Calculated properties

Formula & Symmetry & Method & Result \\
\hline
ZrCu$_5$ & P6/mmm & r²SCAN & energy of formation -0.06 eV/atom \\
Si$_6$CSn$_4$Ge & P1 & HSE06 & energy of formation 0.28 eV/atom \\
Sc$_3$Zr$_3$TaN$_8$ & R-3m & r²SCAN & shear modulus 159 GPa; Young's modulus 382 GPa \\
Ca2BiTaO6 & Cmc21 & r²SCAN & switching barrier upper bound 293 meV/atom; polar well depth upper bound 190 meV/atom; ideal switching field upper bound 139 MV/cm; non-polar reference's energy above the crystal 293 meV/atom \\